DFT results

Crystal & Symmetry & Method & RI (long-wavelength limit) & ε$_{∞}$ & Refractive index at 589 nm & Zero-frequency electronic birefringence Δn(0) & Δn(589 nm) & ν$_{d}$ \\
\hline
NiTlFrF$_{6}$ & Imma, #74 & r2SCAN+U shifted to the HSE06 gap & 1.60 & 2.55 & 1.62 & 0.035 & 0.037 & 29 \\